Computed values

compound; space group; theory; density of electronic states at ε_F [per eV per atom]
Ag8GaAl2; C2/m; r2SCAN; 0.27